According to SevenNet-0 (machine-learned potential), tetragonal MnLiCsTe2 (space group I-4m2, #119) (+1.6% isotropic strain within the (001) plane) (remark: not the ground state) has a strain energy of 1.548 meV atom⁻¹ and an average of the two in-plane principal stresses (tension taken as positive) of 0.447 GPa.

At the CHGNet 0.3.0 (machine-learned potential) level, ZnPbTi4N2 (space group P-6m2) (-0.8% biaxial strain in the (0001) plane) shows a strain energy of 1.247 meV atom⁻¹ and an average of the two in-plane principal stresses (tension taken as positive) of -1.699 GPa.

At the LDA level, monoclinic AuAgBaF6 (space group C2, #5) (shear strain of +6.75% between the [001] and [010] directions) shows a strain energy of 0.406 meV atom⁻¹ and a shear component of the stress tensor of 0.130 GPa.

According to SevenNet-l3i5+D3(BJ) (machine-learned potential), monoclinic Hg3MgSSe2Te (space group Cm, #8) (-2.4% isotropic strain within the (100) plane) has a strain energy of 7.209 meV atom⁻¹ and an average of the two in-plane principal stresses (tension taken as positive) of -1.674 GPa.

At the r²SCAN level, rhombohedral In5AsSb4 (space group R3m, #160) (+3% isotropic strain within the (0001) plane) shows a strain energy of 17.04 meV atom⁻¹ and an average of the two in-plane principal stresses (tension taken as positive) of 2.570 GPa.

According to PBEsol, Cd3ZnTe4 (space group Amm2) (-3% uniaxial strain along [100]) has a strain energy of 4.193 meV atom⁻¹ and a uniaxial stress σ (positive in tension) of -1.382 GPa.

At the GFN1-xTB (tight binding) level, tetragonal SiGe7 (space group P-4m2, #115) (-2% [110] uniaxial strain) shows a strain energy of 2.107 meV atom⁻¹ and a uniaxial stress σ (positive in tension) of -1.298 GPa.

According to r²SCAN, Co4P4SeS3 (space group R3) (+2.4% biaxial strain in the (10-10) plane) has a strain energy of 16.12 meV atom⁻¹ and an average of the two in-plane principal stresses (tension taken as positive) of 7.592 GPa.

According to rigid-ion Morse (force field), rock-salt cobalt monoxide (+0.8% isotropic strain within the (110) plane) (remark: not the ground state) has a strain energy of 1.220 meV atom⁻¹ and an average of the two in-plane principal stresses (tension taken as positive) of 2.534 GPa.

According to rSCAN, orthorhombic Li2GeSe3 (space group Imm2, #44) ((001) biaxial strain, ε_∥ = +2%, ε_⊥ = 0) has a strain energy of 3.973 meV atom⁻¹ and an average of the two in-plane principal stresses (tension taken as positive) of 1.379 GPa.

According to SevenNet-0 (machine-learned potential), tetragonal InCs2F5 (space group P4/mmm, #123) (-1.5% isotropic strain within the (001) plane) has a strain energy of 1.022 meV atom⁻¹ and an average of the two in-plane principal stresses (tension taken as positive) of -0.446 GPa.

At the r2SCAN+D3(BJ) level, monoclinic magnesium pyrovanadate (space group C2/m, #12) (-1.5% isotropic strain within the (100) plane) shows a strain energy of 2.970 meV atom⁻¹ and an average of the two in-plane principal stresses (tension taken as positive) of -2.637 GPa.

At the LDA level, orthorhombic sodium metaborate (space group Cmc2_1, #36) (-3% [010] uniaxial strain) (remark: doubtful: it relaxed to a cell whose proportions differ from the given one's by over 8%) shows a strain energy of 1.640 meV atom⁻¹ and a uniaxial stress σ (positive in tension) of -1.278 GPa.

At the LAK level, tetragonal AlGa3P4 (space group P-4m2, #115) (+0.75% isotropic strain within the (001) plane) shows a strain energy of 1.271 meV atom⁻¹ and an average of the two in-plane principal stresses (tension taken as positive) of 1.168 GPa.

According to EAM (force field), tetragonal Cu3Au (space group I4/mmm, #139) (+1.5% [001] uniaxial strain) has a strain energy of 0.760 meV atom⁻¹ and a uniaxial stress σ (positive in tension) of 1.274 GPa.

According to PBEsol, tetragonal Tl2NaKCl8 (space group I-4, #82) (-3% [100] uniaxial strain) has a strain energy of 1.385 meV atom⁻¹ and a uniaxial stress σ (positive in tension) of -0.490 GPa.

At the SevenNet-l3i5 (machine-learned potential) level, chalcopyrite SnMgP2 (+3.6% [110] uniaxial strain) shows a strain energy of 7.013 meV atom⁻¹ and a uniaxial stress σ (positive in tension) of 2.444 GPa.

According to SCAN, tetragonal HfFe4Si3 (space group P4/mmm, #123) (-2% isotropic strain within the (001) plane) has a strain energy of 18.20 meV atom⁻¹ and an average of the two in-plane principal stresses (tension taken as positive) of -10.72 GPa.

According to GFN1-xTB (tight binding), trigonal AlGaAs2 (space group P3m1, #156) ((0001) biaxial strain, ε_∥ = +1.5%, ε_⊥ = 0) has a strain energy of 4.622 meV atom⁻¹ and an average of the two in-plane principal stresses (tension taken as positive) of 2.062 GPa.

According to PBEsol, HfOSe (space group P4/nmm) (-0.75% biaxial strain in the (110) plane) has a strain energy of 1.740 meV atom⁻¹ and an average of the two in-plane principal stresses (tension taken as positive) of -2.510 GPa.

According to PBEsol, monoclinic Al2NaS3I (space group Cm, #8) (-1.5% isotropic strain within the (001) plane) has a strain energy of 2.423 meV atom⁻¹ and an average of the two in-plane principal stresses (tension taken as positive) of -1.012 GPa.

At the r²SCAN level, orthorhombic Ga2Ru (space group Fddd, #70) ((001) biaxial strain, ε_∥ = +1%, ε_⊥ = 0) shows a strain energy of 2.953 meV atom⁻¹ and an average of the two in-plane principal stresses (tension taken as positive) of 3.621 GPa.

According to SevenNet-0 (machine-learned potential), cubic InPd3 (space group Pm-3m, #221) (uniaxial strain ∥ [110]: +1.6%, transverse dimensions constant) has a strain energy of 2.427 meV atom⁻¹ and a uniaxial stress σ (positive in tension) of 2.857 GPa.

At the LDA level, tetradymite (Bi2Te2S) (space group R-3m, #166) (shear strain of +1.12% between the [1-100] and [0001] directions) shows a strain energy of 0.303 meV atom⁻¹ and a shear component of the stress tensor of 0.293 GPa.

At the PBEsol level, monoclinic HgCd5S3Te3 (space group Cm, #8) (-1.6% isotropic strain within the (001) plane) shows a strain energy of 3.223 meV atom⁻¹ and an average of the two in-plane principal stresses (tension taken as positive) of -1.029 GPa.

At the PBEsol level, kesterite CZTSe (-1% isotropic strain within the (001) plane) shows a strain energy of 1.029 meV atom⁻¹ and an average of the two in-plane principal stresses (tension taken as positive) of -0.738 GPa.

According to PET-OMAD-S (machine-learned potential), tetragonal Pd2Ta3 (space group I4/mmm, #139) ((100) biaxial strain, ε_∥ = +3%, ε_⊥ = 0) has a strain energy of 34.98 meV atom⁻¹ and an average of the two in-plane principal stresses (tension taken as positive) of 10.63 GPa.

According to PET-OMAD-S (machine-learned potential), rhombohedral Zr5Si4 (space group R-3m, #166) ((0001) biaxial strain, ε_∥ = +2.25%, ε_⊥ = 0) has a strain energy of 14.34 meV atom⁻¹ and an average of the two in-plane principal stresses (tension taken as positive) of 5.093 GPa.

According to MEAM (force field), hexagonal Co7Ti (space group P-6m2, #187) (-0.75% isotropic strain within the (0001) plane) has a strain energy of 1.488 meV atom⁻¹ and an average of the two in-plane principal stresses (tension taken as positive) of -2.830 GPa.

At the PET-OMat-S (machine-learned potential) level, CoAl4 (space group I4/mmm) (+2.25% shear strain between [110] and [001]) shows a strain energy of 0.382 meV atom⁻¹ and a shear component of the stress tensor of 0.405 GPa.

According to r²SCAN, monoclinic ZrRb2Cl2Br4 (space group C2/m, #12) (-2% [010] uniaxial strain) has a strain energy of 1.168 meV atom⁻¹ and a uniaxial stress σ (positive in tension) of -0.592 GPa.

At the PET-OMAD-S (machine-learned potential) level, monoclinic SrBaNa2B2O6 (space group Cm, #8) (+2% isotropic strain within the (100) plane) shows a strain energy of 3.841 meV atom⁻¹ and an average of the two in-plane principal stresses (tension taken as positive) of 2.388 GPa.